Zr2LuN3 in P-3m1, no. 164 by DFT (r2SCAN) → elastic stiffness coefficient c33 438.4 GPa, elastic stiffness coefficient c44 179.2 GPa, VRH Poisson's ratio 0.219, longitudinal wave speed cL in a polycrystal 7.138 km s⁻¹, vt (polycrystal) 4.281 km s⁻¹, elastic Debye temperature θD 609.5 K
Cs6H5F in C2/m, no. 12 by hybrid DFT (HSE06) → calculated E_gap 3.52 eV